Simulation summary

Formula, Symmetry, Case, Theory, Remark, Result
GePd₂SiSr, P4/nmm, -, r²SCAN, -, lightness (L*) 86; CIELAB a* -3; b* 13; CIELAB chroma 14
MnP-type platinum monogermanide, Pnma, (001) facet, r2SCAN+rVV10, -, WF 4.8 eV
Ti (0001)/1L PtSe₂ contact, -, -, r2SCAN+rVV10, the sheet didn't stay whole, work per unit area to rigidly separate the interface 4.626 J m⁻²; interlayer distance 1.954 Å; contact work function 4.628 eV; ΔE_vac on adding the sheet 0.637 eV
SiZn₂, P3̄m1, in the Zn₂Ga lattice, PBEsol, -, calculated E_gap 0.0 eV